Compound; Space group; Functional; Total (electronic + ionic) dielectric constant
Li2O2; P-6m2; DFT (r2SCAN); 9